| crystal | case | theory | formation energy with Fermi level at valence band top (charge +3) [eV] | formation energy with Fermi level at valence band top (charge +2) [eV] | formation energy with Fermi level at valence band top (charge +1) [eV] | formation energy with Fermi level at valence band top (charge 0) [eV] |
|---|---|---|---|---|---|---|
| M-type YTaO4 | Y_i, growth conditions most conducive to defect formation | r2SCAN with HSE06 band edges | -6.06 | -2.36 | 1.76 | 6.49 |